Simulation summary

La₄PdCu (space group No. 124); DFT (r2SCAN); bulk elastic modulus 43 GPa
α-CF4 (space group C2/c); HSE06+BSE; binding energy of the lowest zero-momentum exciton 3.403 eV; optical gap (lowest bright exciton) 9.571 eV; refractive index n at 589 nm with electron-hole interaction 1.336
Ca₃FeRhO₆ (space group No. 167); hybrid DFT (HSE06); theoretical band gap 2.84 eV
K2TiRuC6 (space group Fm-3m); SevenNet-0 (machine-learned potential); formation energy from the elements 1.43 eV atom⁻¹